Crystal & Space group & System & Method & Remark & Result & measured \\
\hline
tetragonal Ti2Cu3 & I4/mmm & (103) surface, Ti-terminated, with Cu and Cu beneath & DFT (r2SCAN) & - & vacuum work function 3.94 eV & - \\
orthorhombic Sr5Fe5O14 & Pmmm & - & r2SCAN+U & - & N_4d(EF) of Sr in states/(eV·Sr atom) 0.002; N_3d(EF) of Fe in states/(eV·Fe atom) 0.085; N_2p(EF) of O in states/(eV·O atom) 0.085 & - \\
trigonal Ba3SrFe2Se9 & P3m1 & - & hybrid DFT (HSE06) & not the ground state & magnetic moment 0.00 μ_B/atom & - \\
B1 AgCl & - & - & hybrid DFT (HSE06) & - & Debye temperature θD 148 K & Debye temperature 183 K \\
tetragonal Sc3CoIn2 & P4/mmm & - & DFT (r2SCAN) & - & K0 80 GPa & - \\
ZnAlB & P-3m1 & - & DFT (r2SCAN) & - & spectral width of the indefinite-permittivity range 0.00 eV; ⟨ε2^inter⟩ (800–2500 nm) 54 & - \\
trigonal SnPb5Te6 & P-31m & - & DFT (r2SCAN) & - & lowest Γ-point phonon frequency excluding acoustic modes (imaginary reported as negative) -40.93 cm⁻¹ & - \\
orthorhombic Ba3Si4Se & Pnma & - & hybrid DFT (HSE06) & - & calculated direct band gap 1.90 eV; calculated Eg (with SOC) 1.83 eV & - \\
orthorhombic LiAgZn2F8 & Cmmm & - & DFT (r2SCAN) & - & ΔE_hull 54 meV per atom; cohesive energy Ec 3.39 eV per atom; density 4.45 g cm⁻³ & - \\
HgC3NH4Cl2 & P-1 & - & r2SCAN+rVV10 & - & electron effective mass along a direction 16° from [1−10] 1.3 m0; electron effective mass along a direction 25° from [110] 2.8 m0; effective electron mass at 7° to the ab-plane normal 5.8 m0 & - \\
tetragonal ZnP2 (001) on cubic C (100) & - & - & r2SCAN+rVV10 with HSE06 band edges & - & VBO (ZnP2 relative to C) 0.18 eV; CBO (ZnP2 relative to C) -3.00 eV & - \\
tetragonal Ti2CoIr9 & P4/mmm & - & DFT (r2SCAN) & - & N_3d(EF) of Ti in states/(eV·Ti atom) 0.27; N_3d(EF) of Co in states/(eV·Co atom) 0.54; N_5d(EF) of Ir in states/(eV·Ir atom) 0.68 & - \\
orthorhombic GeSe & Cmcm & - & r2SCAN+D4 & - & interlayer slip barrier per unit area 5.41 meV Å⁻²; interlayer sliding barrier (at the harder gap if there are two) 5.41 meV Å⁻² & - \\
Ti2FePdBi2 & I-42d & - & DFT (r2SCAN) & - & magnetic ordering temperature in the mean-field approximation 1260 K; θCW -3900 K; magnon bandwidth W 777 meV & - \\
orthorhombic RhAg2Zn3 & Cmmm & - & DFT (r2SCAN) & - & colour parameter L* 80; redness (a*) 2; CIELAB yellow-blue coordinate b* 15; CIELAB chroma C* 15 & - \\
tetragonal CoPd2Al3 & P4/mmm & - & HISS & doubtful: it relaxed to a cell whose proportions differ from the given one's by over 8% & average volume per atom 13.6 Å3/atom & - \\